Computed values

According to r2SCAN+rVV10, tetragonal Ag2MnAlSe4 (I-4, tetragonal) has a plasma frequency ω_p of 1.81 eV, a √⟨v_F²⟩ of 2.65 ×10⁵ m/s, a ρ·λ of 46.1 ×10⁻¹⁶ Ω m², a smallest intraband plasma frequency of 1.78 eV, a plasma frequency along the direction where it is highest of 1.82 eV and a product of bulk resistivity and mean free path (ρ_0λ) along the optimal axis of 43.8 ×10⁻¹⁶ Ω m². At the r2SCAN+U level, orthorhombic KMn4(PO4)3 (Pnma, orthorhombic) shows a magnetic moment of 0.00 Bohr magnetons per atom. According to r2SCAN+rVV10, monoclinic Ag3RuBr7 (Cm, monoclinic) has a V_zz at the Ru nucleus of 15.8 ×10²¹ V/m², a η of the EFG at Ru of 0.03, an unsigned quadrupole coupling constant (QCC) of Ru of 175 MHz and a highest ν_NQR(Ru) of 52.6 MHz. At the DFT-r2SCAN level, K2NiF4-type caesium tetrachlorocadmate shows a lowest q = 0 optical phonon frequency ν_opt (minus sign if imaginary) of 43.88 cm⁻¹. According to DFT-r2SCAN, the monoclinic Be2Sn2AsP3 (100) surface (C2, monoclinic) (a half layer of AsP termination above BeSn) has a surface energy averaged over both terminations of 0.98 J m⁻², a lowest empty surface level below the bottom of the conduction band of 0.51 eV and a mean tensile surface stress averaged over in-plane directions of 1.1 N/m. At the r2SCAN+U level, tetragonal Cu2SiO4 (I41/amd, tetragonal) shows a magnetic moment of 0.00 Bohr magnetons per atom. According to r2SCAN+rVV10 with HSE06 band edges, In on Cd's site in Cd3BeTe4 (P-43m) has a number of singly occupied orbitals in the +1 charge state of 0.00, a number of singly occupied orbitals in the 0 charge state of 1 and a number of singly occupied orbitals in the -1 charge state of 0.00. According to DFT-r2SCAN, hexagonal Mg14MnZn (P-6m2, hexagonal) has a V_zz at the Mn nucleus of -0.43 ×10²¹ V/m², a η of the EFG at Mn of 0.00, an unsigned quadrupole coupling constant (QCC) of Mn of 3.47 MHz and a highest ν_NQR(Mn) of 1.04 MHz. According to DFT-r2SCAN, orthorhombic ZrAgAu (Imm2, orthorhombic) has a product of resistivity and electron mean free path along the least favourable axis of 23.9 ×10⁻¹⁶ Ω m². At the DFT-r2SCAN level, trigonal CrCoAs2 (P-3m1, trigonal) shows a position of the reflectivity dip of 400 nm and a reflectivity at the bottom of the spectral dip of 38 %. At the DFT-r2SCAN level, the (11-26) surface of MoAl5 (R-3c) shows an electron work function of 4.30 eV. At the DFT-r2SCAN level, tetragonal La2ScPt3Al4 (P-4m2, tetragonal) shows a bare Drude plasma energy of 3.82 eV, a minimum unscreened plasma energy over polarizations of 1.87 eV, a lowest plasmon energy of 14.16 eV, a −ε_1/ε_2 at 633 nm of 0.33, an opaque-surface solar absorptance α_sol of 40 % and a luminous transmittance T_lum for a 10 nm thin film of 31 %. At the optB86b-vdW level, NbPt3S3Se5 (P3m1) (+2.25% uniaxial strain along [0001]) shows a density of states N(E) averaged over approximately E_F ± 0.4 eV of 0.311 states/eV per atom. At the r2SCAN shifted to the HSE06 gap level, BaEuCu2Te2F2 (P4mm) shows a n_∞ of 2.44, an electronic contribution to the dielectric constant of 5.96, an index of refraction n for 589 nm light of 2.63, a long-wavelength birefringence of 0.133, an optical anisotropy Δn (589 nm) of 0.182 and a lowest photon energy with direct absorption coefficient α_dir ≥ 1 μm⁻¹ of 2.65 eV. According to r2SCAN+rVV10, Rb3Ce2ThSe6 (C2/m) has a magnitude of the Ce spin magnetic moment with spin-orbit coupling of 1.13 μB. At the r2SCAN+rVV10 level, orthorhombic SbTe2 (Cmce, orthorhombic) shows a bare Drude plasma energy of 5.10 eV, a minimum unscreened plasma energy over polarizations of 2.72 eV, a lowest plasmon energy of 16.72 eV, a −ε_1/ε_2 at 633 nm of 0.29, an opaque-surface solar absorptance α_sol of 40 % and a luminous transmittance T_lum for a 10 nm thin film of 19 %. At the PET-OMat-S (machine-learned potential) level, tetragonal Ti2Mn2Co2AlGe (P-4m2, tetragonal) shows a bulk modulus B_0 of 188 GPa. At the DFT-r2SCAN level, Ta2V4C3P3 (C2/c) shows a reflectivity at 450 nm of 47 %, a reflectivity at 550 nm of 51 %, a reflectivity at 633 nm of 52 % and a reflectivity at 650 nm of 53 %. At the DFT-HSE06 level, hexagonal Ni2AgCuIn2 (P-6m2, hexagonal) shows a formation energy of 0.09 eV atom⁻¹. At the DFT-r2SCAN level, orthorhombic LaRhIn2 (Cmcm, orthorhombic) shows an Im ε_inter at ħω = 3 eV of 15 and an Im ε_inter at ħω = 5 eV of 8.5. According to rVV10, Co3CuAl4 (P3m1) has a calculated VBM–CBM gap of 0.00 eV. According to DFT-HSE06, KLi3Pa4O12 (Im-3) has a calculated VBM–CBM gap of 5.11 eV. At the DFT-r2SCAN level, monoclinic Ba2SrCaSe3S (C2/m, monoclinic) (C2/m-ordered, unlike-pair fraction 42%) shows an energy relative to the ordered Pm structure of -0.044 meV/atom. According to DFT-r2SCAN, orthorhombic Sc2CoAuGa4 (Amm2, orthorhombic) has an absorptive part ε_2 of the interband dielectric function averaged from 800 to 2500 nm of 28.